Simulation summary

| crystal | space group | functional | states at the Fermi level [per eV per atom] |
|---|---|---|---|
| YRuGeSi | P21/m | r²SCAN | 0.33 |
| Zr2Ti4C3Sb3 | C2/c, #15 | r²SCAN | 0.58 |
| La3Co3Ga | Cmcm, #63 | r²SCAN | 0.61 |
| CaCuGe | P-6m2 | r²SCAN | 0.36 |
| PdCuAl2 | Fm-3m, #225 | r²SCAN | 0.20 |
| CaPdAg | Imma, #74 | r²SCAN | 0.31 |
| MgPd5S | P4/mmm, #123 | r²SCAN | 0.35 |
| Mo4Fe25 | I-43m, #217 | r²SCAN | 0.97 |
| LaAu3Al2 | Cmcm, #63 | r²SCAN | 0.43 |
| Ta5Cu4Ge4 | I4/m, #87 | r²SCAN | 0.26 |
| La2PdSi3 | Imm2, #44 | r²SCAN | 0.38 |
| La6As3P2Se | C2/m, #12 | r2SCAN+rVV10 | 0.20 |
| Sr3NiTc2O9 | P-3m1, #164 | r2SCAN+U | 0.21 |
| La4MnSn8 | Pmm2, #25 | r²SCAN | 0.40 |
| Ca11Re4O24 | I41 | r²SCAN | 0.12 |
| V4AlC2P | P-6m2, #187 | r²SCAN | 0.41 |